[r2SCAN+rVV10] tetragonal CuInSiTe4 (I-4, No. 82): average on-site harmonic force constant for copper = 68 N/m, average on-site harmonic force constant for indium = 115 N/m, average on-site harmonic force constant for silicon = 177 N/m, average on-site harmonic force constant for tellurium = 115 N/m
[r2SCAN+rVV10 with HSE06 band edges] triclinic K2Au2SnS4 (P-1, No. 2), missing potassium atom, Wyckoff position 2i (0.03, 0.26, 0.08), at the chemical potential limit that most favours the defect (remark: further charges may be stable): formation energy in the 0 charge state with the Fermi level at the valence band maximum = 1.30 eV, formation energy in the -1 charge state with the Fermi level at the valence band maximum = 1.88 eV